DFT results

Mg4AsSe2Cl [I4/mmm] / PET-OMAD-S (machine-learned potential) / volume of the conventional unit cell 324.7 Å³ / number of formula units Z 2